Calculated properties

[r2SCAN] rhombohedral La₈RhIr₃Au₃ in R3̄m, #166: volume = 29.6 Å³ per atom